Computed values

Calculations on Ba2InAsO6 (Fm-3m) with DFT-LDA yield a conventional cell volume of 512.1 Å³, a number of formula units Z of 4 and a volume per atom of 12.80 Å³.
With r2SCAN meta-GGA, we obtain for Zr2CAs (R-3m) a conventional cell volume (hexagonal axes) of 197.4 Å³, a number of atoms in the cell of 12 and a volume per atom of 16.45 Å³.